Simulation summary

According to HSE06, V3SI3Br4 (Cm, monoclinic) has a calculated minimum vertical gap between the valence and conduction bands of 1.48 eV and a calculated band gap with SOC of 1.26 eV. At the r2SCAN level, the (100) surface of Eu2GeB2O8 (Pbcn) (ending in O over B, from the bulk band edges) shows a surface ionization potential of 6.7 eV.